Simulation summary

Task: estimate the r²SCAN result for Al₂Au₅Ca₂ (#123).
Answer: plasma frequency 5.82 eV, rms Fermi velocity 8.99 ×10⁵ m/s, resistivity times mean free path 13.8 ×10⁻¹⁶ Ω m², lowest plasma frequency 4.68 eV, highest plasma frequency 6.32 eV and resistivity times mean free path along best axis 12.0 ×10⁻¹⁶ Ω m²